Q: What does HSE06 + spin-orbit coupling give for Ba2ZnSb2 in Ibam?
A: The undoped electrical conductivity over relaxation time along the a axis at 300 K is 1.7e-05 ×10¹⁸ per Ω m s, the undoped electrical conductivity over relaxation time along the a axis at 600 K is 0.016 ×10¹⁸ per Ω m s, the undoped electrical conductivity over relaxation time along the a axis at 900 K is 0.21 ×10¹⁸ per Ω m s, the undoped electrical conductivity over relaxation time along the b axis at 300 K is 3.4e-05 ×10¹⁸ per Ω m s, the undoped electrical conductivity over relaxation time along the b axis at 600 K is 0.025 ×10¹⁸ per Ω m s and the undoped electrical conductivity over relaxation time along the b axis at 900 K is 0.28 ×10¹⁸ per Ω m s.

Q: What does HSE06 + spin-orbit coupling give for Cu3PSe2S2 in Pmn2_1?
A: The ratio of electrical conductivity to relaxation time at 900 K without doping is 0.00064 ×10¹⁸ per Ω m s.

Task: estimate the HSE06 + spin-orbit coupling result for Bi2OS2 in P4/nmm.
Answer: ratio of electrical conductivity to relaxation time at 300 K without doping 4.2e-05 ×10¹⁸ per Ω m s, ratio of electrical conductivity to relaxation time at 600 K without doping 0.040 ×10¹⁸ per Ω m s and ratio of electrical conductivity to relaxation time at 900 K without doping 0.45 ×10¹⁸ per Ω m s

Task: estimate the r2SCAN + spin-orbit coupling result for copper cadmium germanium selenide in Pc (remark: The undoped crystal's own electrons and holes change the coefficient by 10 μV/K or more up to 10¹⁸ per cm³ at 300 K, up to 10¹⁹ at 600 K and up to 10²⁰ at 900 K, and the second set's often at heavier doping and lower temperature too. Those values, of which some even have their sign reversed, hang on the gap, and on giving electrons and holes the same relaxation time. r2SCAN usually makes a gap too narrow. HSE06 gives these bands a gap of 0.85 eV).
Answer: intrinsic conductivity normalised by the scattering time τ along the axis of highest σ at 300 K 0.050 ×10¹⁸ per Ω m s, intrinsic conductivity normalised by the scattering time τ along the axis of highest σ at 600 K 0.57 ×10¹⁸ per Ω m s, intrinsic conductivity normalised by the scattering time τ along the axis of highest σ at 900 K 1.6 ×10¹⁸ per Ω m s, electrical conductivity divided by relaxation time (undoped, second-best conducting axis, 300 K) 0.040 ×10¹⁸ per Ω m s, electrical conductivity divided by relaxation time (undoped, second-best conducting axis, 600 K) 0.48 ×10¹⁸ per Ω m s and electrical conductivity divided by relaxation time (undoped, second-best conducting axis, 900 K) 1.3 ×10¹⁸ per Ω m s

Q: What does r2SCAN + spin-orbit coupling give for AgCu2TaSe4 (silver copper tantalum selenide) in P-42m?
A: The undoped electrical conductivity over relaxation time along the a axis at 900 K is 0.00026 ×10¹⁸ per Ω m s and the intrinsic c-axis conductivity per unit relaxation time (σc/τ) at T = 900 K is 0.00031 ×10¹⁸ per Ω m s.

Task: estimate the r2SCAN + spin-orbit coupling result for CoSbP in P21/c (remark: The undoped crystal's own electrons and holes change the coefficient by 10 μV/K or more up to 10¹⁸ per cm³ at 300 K, up to 10¹⁹ at 600 K and up to 10²⁰ at 900 K, and the second set's often at heavier doping and lower temperature too. Those values hang on the gap, and on giving electrons and holes the same relaxation time. r2SCAN usually makes a gap too narrow. HSE06 gives these bands a gap of 0.28 eV).
Answer: ratio of electrical conductivity to relaxation time at 300 K without doping 0.058 ×10¹⁸ per Ω m s, ratio of electrical conductivity to relaxation time at 600 K without doping 1.2 ×10¹⁸ per Ω m s and ratio of electrical conductivity to relaxation time at 900 K without doping 4.4 ×10¹⁸ per Ω m s

Q: What does r2SCAN + spin-orbit coupling give for Ca2AgTaO6 (calcium silver tantalum oxide) in P2_1/m (remark: The undoped crystal's own electrons and holes change the coefficient by 10 μV/K or more up to 10¹⁸ per cm³ at 600 K and up to 10¹⁹ at 900 K, and the second set's often at heavier doping and lower temperature too. Those values, of which some even have their sign reversed, hang on the gap, and on giving electrons and holes the same relaxation time. r2SCAN usually makes a gap too narrow. HSE06 gives these bands a gap of 1.67 eV)?
A: The intrinsic conductivity normalised by the scattering time τ along the axis of highest σ at 600 K is 0.0052 ×10¹⁸ per Ω m s, the intrinsic conductivity normalised by the scattering time τ along the axis of highest σ at 900 K is 0.13 ×10¹⁸ per Ω m s, the electrical conductivity divided by relaxation time (undoped, second-best conducting axis, 600 K) is 0.0043 ×10¹⁸ per Ω m s, the electrical conductivity divided by relaxation time (undoped, second-best conducting axis, 900 K) is 0.11 ×10¹⁸ per Ω m s, the undoped conductivity-to-relaxation-time ratio in the third most conductive principal direction at 600 K is 0.0028 ×10¹⁸ per Ω m s and the undoped conductivity-to-relaxation-time ratio in the third most conductive principal direction at 900 K is 0.064 ×10¹⁸ per Ω m s.

Task: estimate the HSE06 + spin-orbit coupling result for PdGeS in Pca2_1.
Answer: intrinsic c-axis conductivity per unit relaxation time (σc/τ) at T = 300 K 0.00038 ×10¹⁸ per Ω m s, intrinsic c-axis conductivity per unit relaxation time (σc/τ) at T = 600 K 0.097 ×10¹⁸ per Ω m s and intrinsic c-axis conductivity per unit relaxation time (σc/τ) at T = 900 K 0.80 ×10¹⁸ per Ω m s

Q: What does r2SCAN + spin-orbit coupling give for Bi2InS4F in C2/m?
A: The intrinsic conductivity normalised by the scattering time τ along the axis of highest σ at 900 K is 0.00037 ×10¹⁸ per Ω m s, the electrical conductivity divided by relaxation time (undoped, second-best conducting axis, 900 K) is 0.00026 ×10¹⁸ per Ω m s and the undoped conductivity-to-relaxation-time ratio in the third most conductive principal direction at 900 K is 0.00012 ×10¹⁸ per Ω m s.

Task: estimate the r2SCAN + spin-orbit coupling result for MgHg2Te3 (magnesium mercury telluride) in Cmc2_1 (remark: The undoped crystal's own electrons and holes change the coefficient by 10 μV/K or more up to 10¹⁸ per cm³ at 600 K and up to 10¹⁹ at 900 K, and the second set's often at heavier doping and lower temperature too. Those values, of which some even have their sign reversed, hang on the gap, and on giving electrons and holes the same relaxation time. r2SCAN usually makes a gap too narrow. HSE06 gives these bands a gap of 0.83 eV).
Answer: intrinsic c-axis conductivity per unit relaxation time (σc/τ) at T = 300 K 3.2e-05 ×10¹⁸ per Ω m s, intrinsic c-axis conductivity per unit relaxation time (σc/τ) at T = 600 K 0.017 ×10¹⁸ per Ω m s and intrinsic c-axis conductivity per unit relaxation time (σc/τ) at T = 900 K 0.17 ×10¹⁸ per Ω m s

Task: estimate the r2SCAN + spin-orbit coupling result for titanium diphosphide in Pnma (remark: The undoped crystal's own electrons and holes change the coefficient by 10 μV/K or more up to 10²¹ per cm³ at 300 K, up to 10²¹ at 600 K and up to 10²¹ at 900 K, and the second set's often at heavier doping and lower temperature too. Those values, of which some even have their sign reversed, hang on the overlap, and on giving electrons and holes the same relaxation time. r2SCAN can close a real gap).
Answer: undoped electrical conductivity over relaxation time along the a axis at 300 K 110 ×10¹⁸ per Ω m s, undoped electrical conductivity over relaxation time along the a axis at 600 K 120 ×10¹⁸ per Ω m s, undoped electrical conductivity over relaxation time along the a axis at 900 K 130 ×10¹⁸ per Ω m s, undoped electrical conductivity over relaxation time along the b axis at 600 K 130 ×10¹⁸ per Ω m s and undoped electrical conductivity over relaxation time along the b axis at 900 K 140 ×10¹⁸ per Ω m s

Q: What does HSE06 + spin-orbit coupling give for BiOS in I4/mmm?
A: The ratio of electrical conductivity to relaxation time at 600 K without doping is 0.0021 ×10¹⁸ per Ω m s and the ratio of electrical conductivity to relaxation time at 900 K without doping is 0.066 ×10¹⁸ per Ω m s.

Q: What does r2SCAN + spin-orbit coupling give for rock-salt LuBi in Fm-3m (remark: The undoped crystal's own electrons and holes change the coefficient by 10 μV/K or more up to 10²¹ per cm³ at 300 K, up to 10²¹ at 600 K and up to 10²¹ at 900 K, and the second set's often at heavier doping and lower temperature too. Those values, of which some even have their sign reversed, hang on the overlap, and on giving electrons and holes the same relaxation time. r2SCAN can close a real gap. HSE06 gives these bands no gap)?
A: The ratio of electrical conductivity to relaxation time at 300 K without doping is 140 ×10¹⁸ per Ω m s, the ratio of electrical conductivity to relaxation time at 600 K without doping is 140 ×10¹⁸ per Ω m s and the ratio of electrical conductivity to relaxation time at 900 K without doping is 140 ×10¹⁸ per Ω m s.

Q: What does HSE06 + spin-orbit coupling give for Zn2Sn2Sb3P in C2?
A: The undoped conductivity-to-relaxation-time ratio in the third most conductive principal direction at 300 K is 1.3e-05 ×10¹⁸ per Ω m s, the undoped conductivity-to-relaxation-time ratio in the third most conductive principal direction at 600 K is 0.0095 ×10¹⁸ per Ω m s and the undoped conductivity-to-relaxation-time ratio in the third most conductive principal direction at 900 K is 0.12 ×10¹⁸ per Ω m s.

Task: estimate the HSE06 + spin-orbit coupling result for Sr2CaBi2 intermetallic in P-3m1.
Answer: undoped electrical conductivity over relaxation time along the a axis at 300 K 0.0010 ×10¹⁸ per Ω m s, undoped electrical conductivity over relaxation time along the a axis at 600 K 0.076 ×10¹⁸ per Ω m s, undoped electrical conductivity over relaxation time along the a axis at 900 K 0.41 ×10¹⁸ per Ω m s, intrinsic c-axis conductivity per unit relaxation time (σc/τ) at T = 300 K 0.0023 ×10¹⁸ per Ω m s, intrinsic c-axis conductivity per unit relaxation time (σc/τ) at T = 600 K 0.14 ×10¹⁸ per Ω m s and intrinsic c-axis conductivity per unit relaxation time (σc/τ) at T = 900 K 0.67 ×10¹⁸ per Ω m s

Q: What does r2SCAN + spin-orbit coupling give for Ag2HgGeTeS3 in Cm (remark: The undoped crystal's own electrons and holes change the coefficient by 10 μV/K or more up to 10¹⁸ per cm³ at 300 K, up to 10¹⁹ at 600 K and up to 10²⁰ at 900 K, and the second set's often at heavier doping and lower temperature too. Those values, of which some even have their sign reversed, hang on the gap, and on giving electrons and holes the same relaxation time. r2SCAN usually makes a gap too narrow. HSE06 gives these bands a gap of 0.80 eV)?
A: The intrinsic conductivity normalised by the scattering time τ along the axis of highest σ at 300 K is 0.014 ×10¹⁸ per Ω m s, the intrinsic conductivity normalised by the scattering time τ along the axis of highest σ at 600 K is 0.47 ×10¹⁸ per Ω m s, the intrinsic conductivity normalised by the scattering time τ along the axis of highest σ at 900 K is 1.8 ×10¹⁸ per Ω m s, the electrical conductivity divided by relaxation time (undoped, second-best conducting axis, 300 K) is 0.011 ×10¹⁸ per Ω m s, the electrical conductivity divided by relaxation time (undoped, second-best conducting axis, 600 K) is 0.36 ×10¹⁸ per Ω m s and the electrical conductivity divided by relaxation time (undoped, second-best conducting axis, 900 K) is 1.4 ×10¹⁸ per Ω m s.

Q: What does r2SCAN + spin-orbit coupling give for silver(I) nitrite in Imm2 (remark: The undoped crystal's own electrons and holes change the coefficient by 10 μV/K or more up to 10¹⁸ per cm³ at 900 K, and the second set's often at heavier doping and lower temperature too. Those values hang on the gap, and on giving electrons and holes the same relaxation time. r2SCAN usually makes a gap too narrow. HSE06 gives these bands a gap of 2.65 eV)?
A: The undoped electrical conductivity over relaxation time along the a axis at 900 K is 0.0038 ×10¹⁸ per Ω m s, the undoped electrical conductivity over relaxation time along the b axis at 900 K is 0.0024 ×10¹⁸ per Ω m s and the intrinsic c-axis conductivity per unit relaxation time (σc/τ) at T = 900 K is 0.0061 ×10¹⁸ per Ω m s.

Task: estimate the r2SCAN + spin-orbit coupling result for InMo3Se3 (indium molybdenum selenide) in P6_3/m (remark: The undoped crystal's own electrons and holes change the coefficient by 10 μV/K or more up to 10²⁰ per cm³ at 300 K, up to 10²⁰ at 600 K and up to 10²⁰ at 900 K, and the second set's often at heavier doping and lower temperature too. Those values, of which some even have their sign reversed, hang on the overlap, and on giving electrons and holes the same relaxation time. r2SCAN can close a real gap. HSE06 gives these bands no gap).
Answer: ratio of electrical conductivity to relaxation time at 300 K without doping 58 ×10¹⁸ per Ω m s, ratio of electrical conductivity to relaxation time at 600 K without doping 65 ×10¹⁸ per Ω m s and ratio of electrical conductivity to relaxation time at 900 K without doping 65 ×10¹⁸ per Ω m s

Q: What does HSE06 + spin-orbit coupling give for Cu2HgSiSeS3 in Cm?
A: The intrinsic conductivity normalised by the scattering time τ along the axis of highest σ at 900 K is 0.0015 ×10¹⁸ per Ω m s, the electrical conductivity divided by relaxation time (undoped, second-best conducting axis, 900 K) is 0.0014 ×10¹⁸ per Ω m s and the undoped conductivity-to-relaxation-time ratio in the third most conductive principal direction at 900 K is 0.00096 ×10¹⁸ per Ω m s.

Q: What does r2SCAN + spin-orbit coupling give for Sc2O2Te in I4/mmm (remark: The undoped crystal's own electrons and holes change the coefficient by 10 μV/K or more up to 10¹⁹ per cm³ at 600 K and up to 10²⁰ at 900 K, and the second set's often at heavier doping and lower temperature too. Those values hang on the gap, and on giving electrons and holes the same relaxation time. r2SCAN usually makes a gap too narrow. HSE06 gives these bands a gap of 0.55 eV)?
A: The undoped electrical conductivity over relaxation time along the a axis at 300 K is 0.016 ×10¹⁸ per Ω m s, the undoped electrical conductivity over relaxation time along the a axis at 600 K is 1.2 ×10¹⁸ per Ω m s, the undoped electrical conductivity over relaxation time along the a axis at 900 K is 5.6 ×10¹⁸ per Ω m s, the intrinsic c-axis conductivity per unit relaxation time (σc/τ) at T = 300 K is 0.00062 ×10¹⁸ per Ω m s, the intrinsic c-axis conductivity per unit relaxation time (σc/τ) at T = 600 K is 0.037 ×10¹⁸ per Ω m s and the intrinsic c-axis conductivity per unit relaxation time (σc/τ) at T = 900 K is 0.16 ×10¹⁸ per Ω m s.

Task: estimate the HSE06 + spin-orbit coupling result for InSbSe4 in P2/m.
Answer: undoped conductivity-to-relaxation-time ratio in the third most conductive principal direction at 300 K 0.19 ×10¹⁸ per Ω m s, undoped conductivity-to-relaxation-time ratio in the third most conductive principal direction at 600 K 1.4 ×10¹⁸ per Ω m s and undoped conductivity-to-relaxation-time ratio in the third most conductive principal direction at 900 K 3.6 ×10¹⁸ per Ω m s

Task: estimate the r2SCAN + spin-orbit coupling result for AuSbO3 in C2/m (remark: The undoped crystal's own electrons and holes change the coefficient by 10 μV/K or more up to 10²⁰ per cm³ at 300 K, up to 10²⁰ at 600 K and up to 10²¹ at 900 K, and the second set's often at heavier doping and lower temperature too. Those values, of which some even have their sign reversed, hang on the overlap, and on giving electrons and holes the same relaxation time. r2SCAN can close a real gap. HSE06 gives these bands a gap of 0.44 eV).
Answer: undoped conductivity-to-relaxation-time ratio in the third most conductive principal direction at 300 K 2.2 ×10¹⁸ per Ω m s, undoped conductivity-to-relaxation-time ratio in the third most conductive principal direction at 600 K 5.2 ×10¹⁸ per Ω m s and undoped conductivity-to-relaxation-time ratio in the third most conductive principal direction at 900 K 8.3 ×10¹⁸ per Ω m s

Task: estimate the r2SCAN + spin-orbit coupling result for ZnIn2SnAs4 (zinc indium tin arsenide) in I-42m (remark: The undoped crystal's own electrons and holes change the coefficient by 10 μV/K or more up to 10¹⁸ per cm³ at 300 K, up to 10¹⁹ at 600 K and up to 10¹⁹ at 900 K, and the second set's often at heavier doping and lower temperature too. Those values, of which some even have their sign reversed, hang on the gap, and on giving electrons and holes the same relaxation time. r2SCAN usually makes a gap too narrow. HSE06 gives these bands a gap of 0.49 eV).
Answer: undoped electrical conductivity over relaxation time along the a axis at 300 K 0.066 ×10¹⁸ per Ω m s, undoped electrical conductivity over relaxation time along the a axis at 600 K 0.50 ×10¹⁸ per Ω m s, undoped electrical conductivity over relaxation time along the a axis at 900 K 1.2 ×10¹⁸ per Ω m s, intrinsic c-axis conductivity per unit relaxation time (σc/τ) at T = 300 K 0.058 ×10¹⁸ per Ω m s, intrinsic c-axis conductivity per unit relaxation time (σc/τ) at T = 600 K 0.44 ×10¹⁸ per Ω m s and intrinsic c-axis conductivity per unit relaxation time (σc/τ) at T = 900 K 1.1 ×10¹⁸ per Ω m s

Q: What does HSE06 + spin-orbit coupling give for Ba2ZnBiAs (barium zinc bismuth arsenide) in P2_1/m?
A: The undoped conductivity-to-relaxation-time ratio in the third most conductive principal direction at 300 K is 1.3e-05 ×10¹⁸ per Ω m s, the undoped conductivity-to-relaxation-time ratio in the third most conductive principal direction at 600 K is 0.011 ×10¹⁸ per Ω m s and the undoped conductivity-to-relaxation-time ratio in the third most conductive principal direction at 900 K is 0.11 ×10¹⁸ per Ω m s.

Q: What does HSE06 + spin-orbit coupling give for Zr2Pd2InSb (zirconium palladium indium antimonide) in I-42d?
A: The ratio of electrical conductivity to relaxation time at 300 K without doping is 1.5e-05 ×10¹⁸ per Ω m s, the ratio of electrical conductivity to relaxation time at 600 K without doping is 0.023 ×10¹⁸ per Ω m s and the ratio of electrical conductivity to relaxation time at 900 K without doping is 0.35 ×10¹⁸ per Ω m s.

Q: What does HSE06 + spin-orbit coupling give for BaAg2TiS4 (barium silver titanium sulfide) in I222?
A: The ratio of electrical conductivity to relaxation time at 900 K without doping is 0.0028 ×10¹⁸ per Ω m s.

Task: estimate the r2SCAN + spin-orbit coupling result for samarium(III) hydride in P-3c1 (remark: The undoped crystal's own electrons and holes change the coefficient by 10 μV/K or more up to 10¹⁸ per cm³ at 300 K, up to 10¹⁹ at 600 K and up to 10¹⁹ at 900 K, and the second set's often at heavier doping and lower temperature too. Those values hang on the gap, and on giving electrons and holes the same relaxation time. r2SCAN usually makes a gap too narrow. In the DFT code and without spin-orbit coupling, HSE06 gives these bands a gap of 0.43 eV).
Answer: ratio of electrical conductivity to relaxation time at 300 K without doping 0.053 ×10¹⁸ per Ω m s, ratio of electrical conductivity to relaxation time at 600 K without doping 0.57 ×10¹⁸ per Ω m s and ratio of electrical conductivity to relaxation time at 900 K without doping 1.6 ×10¹⁸ per Ω m s

Task: estimate the r2SCAN + spin-orbit coupling result for Hg2SeS in I-42d (remark: The undoped crystal's own electrons and holes change the coefficient by 10 μV/K or more up to 10¹⁹ per cm³ at 300 K, up to 10²⁰ at 600 K and up to 10²⁰ at 900 K, and the second set's often at heavier doping and lower temperature too. Those values, of which some even have their sign reversed, hang on the gap, and on giving electrons and holes the same relaxation time. r2SCAN can close a real gap. HSE06 gives these bands a gap of 0.01 eV).
Answer: undoped electrical conductivity over relaxation time along the a axis at 300 K 0.86 ×10¹⁸ per Ω m s, undoped electrical conductivity over relaxation time along the a axis at 600 K 2.3 ×10¹⁸ per Ω m s, undoped electrical conductivity over relaxation time along the a axis at 900 K 4.1 ×10¹⁸ per Ω m s, intrinsic c-axis conductivity per unit relaxation time (σc/τ) at T = 300 K 0.95 ×10¹⁸ per Ω m s, intrinsic c-axis conductivity per unit relaxation time (σc/τ) at T = 600 K 2.4 ×10¹⁸ per Ω m s and intrinsic c-axis conductivity per unit relaxation time (σc/τ) at T = 900 K 4.2 ×10¹⁸ per Ω m s

Q: What does r2SCAN + spin-orbit coupling give for La4N2S3 in C2/m?
A: The ratio of electrical conductivity to relaxation time at 900 K without doping is 0.00038 ×10¹⁸ per Ω m s.

Q: What does r2SCAN + spin-orbit coupling give for BaAg2SiSeS3 in P1?
A: The ratio of electrical conductivity to relaxation time at 600 K without doping is 1.7e-05 ×10¹⁸ per Ω m s and the ratio of electrical conductivity to relaxation time at 900 K without doping is 0.0016 ×10¹⁸ per Ω m s.

Q: What does HSE06 + spin-orbit coupling give for SrAg2GeS4 in I222?
A: The ratio of electrical conductivity to relaxation time at 900 K without doping is 0.00052 ×10¹⁸ per Ω m s.

Task: estimate the r2SCAN + spin-orbit coupling result for BaCaMgAs2 (barium calcium magnesium arsenide) in Cmc2_1 (remark: The undoped crystal's own electrons and holes change the coefficient by 10 μV/K or more up to 10¹⁸ per cm³ at 900 K, and the second set's often at heavier doping and lower temperature too. Those values hang on the gap, and on giving electrons and holes the same relaxation time. r2SCAN usually makes a gap too narrow. HSE06 gives these bands a gap of 1.19 eV).
Answer: ratio of electrical conductivity to relaxation time at 600 K without doping 0.00031 ×10¹⁸ per Ω m s and ratio of electrical conductivity to relaxation time at 900 K without doping 0.013 ×10¹⁸ per Ω m s